DFT results

* SrY2P (R-3m): r²SCAN volume of the unit cell (hexagonal axes) 408.8 Å³, number of formula units Z 3, volume per atom 34.07 Å³
* TiCoPd2 (#123): r²SCAN volume of the unit cell 55.36 Å³, number of formula units Z 1
* MgCdHg2Se4 (Pmm2): MACE-MPA-0 (machine-learned potential) volume of the unit cell 238.9 Å³, number of atoms in the cell 8
* CrHfTaO6 (#43): GGA-PBE cell volume V 932.4 Å³, number of atoms in the cell 72, volume per atom 12.95 Å³
* CSiO4 (#216): LAK volume of the unit cell (Z = 4) 317.7 Å³
* K4InIBr4 (I4/m): GGA-PBEsol unit cell volume (Z = 2) 729.1 Å³
* rock salt zirconium carbide: GGA-PBE conventional cell volume 104.7 Å³, number of atoms in the cell 8
* Bi2Ge2Te5 (R3m): r²SCAN+rVV10 volume of the conventional unit cell (hexagonal axes, Z = 3) 855.9 Å³, volume per atom 31.70 Å³
* Y4GeN3 (P63/mmc): r²SCAN unit cell volume (16 atoms) 270.4 Å³
* germanium carbide (GeC) (#160): PET-OMat-S (machine-learned potential) unit cell volume (hexagonal axes, 48 atoms) 585.5 Å³
* VW2Si6 (#139): r²SCAN unit-cell volume (18 atoms) 236.3 Å³
* Na4Ce3NdS8 (R-3m): r²SCAN volume of the conventional unit cell (hexagonal axes) 1190 Å³, number of formula units Z 3
* potassium trihydrogen selenite (KH3Se2O6) (#60): BLYP unit cell volume 762.2 Å³, number of formula units Z 4
* InGaAlN3 (P3m1): PET-OMAD-S+D3(BJ) (machine-learned potential) conventional cell volume 73.04 Å³, number of atoms in the cell 6
* InAsAlN3 (#4): GGA-PBEsol unit cell volume 155.7 Å³, number of formula units Z 2
* Ba2Pd4BiSb3 (#115): r²SCAN+rVV10 cell volume V 246.1 Å³, number of atoms in the cell 10
* Ga2AlPAs2 (#119): PET-OMAD-S+D3(BJ) (machine-learned potential) unit cell volume (12 atoms) 255.0 Å³, volume per atom 21.25 Å³
* ZnBe2Se3 (I-4m2): r²SCAN+rVV10 cell volume V (Z = 2) 225.4 Å³
* RbAuS (#63): MACE-MPA-0 (machine-learned potential) (remark: doubtful: it relaxed to a cell whose proportions differ from the given one's by over 8%) cell volume 390.2 Å³, number of formula units Z 4
* Ti3Ni2 (#47): r²SCAN unit-cell volume 281.8 Å³, number of formula units Z 4
* ZrTi3Si8 (#38): GGA-PBEsol unit-cell volume 353.2 Å³, number of formula units Z 2
* Ta4Mo3 (#191): r²SCAN cell volume V 122.0 Å³, number of atoms in the cell 7, volume per atom 17.43 Å³
* B1 aluminum arsenide: GGA-PBEsol conventional cell volume (8 atoms) 145.1 Å³
* Ca3Rh2O6 (C2/m): r²SCAN unit-cell volume (22 atoms) 289.3 Å³, volume per atom 13.15 Å³